formula; space group; theory; result
VTaCN; P-6m2; DFT (PBEsol); lowest optical phonon at the zone centre (negative if imaginary) 211.9 cm⁻¹
TmLu3C2O2; R-3m; r2SCAN meta-GGA; volume 14.1 Å³/atom